- LiOH(001) (P4/nmm)/Ge(100) (Fd-3m): r2SCAN+rVV10 with HSE06 band edges valence offset (film less substrate) -2.11 eV, conduction offset (film less substrate) 3.41 eV
- NaCl(100) (Fm-3m)/AlInP2(001) (P-4m2) [zincblende (100)]: r2SCAN+rVV10 with HSE06 band edges valence offset (film less substrate) -3.61 eV, conduction offset (film less substrate) 0.89 eV